First-principles data

Formula & Space group & Case & Method & Frequency of the lowest Γ-point optical mode (negative values denote imaginary frequencies) [cm-1] \\
\hline
Ta5V & Cmmm, orthorhombic & (010) biaxial strain, ε∥ = +2.25%, ε⊥ = 0 & SevenNet-l3i5 (machine-learned potential) & 65.24 \\
ordered K0.5Li2.5Bi & P3m1, trigonal & - & HSE06 & 30.50 \\
HgP2 & P6_3/mmc, hexagonal & - & PBEsol & 17.33 \\
YVOSe2 & C2/m, monoclinic & at a pressure of 2.5 GPa & r2SCAN & 81.33 \\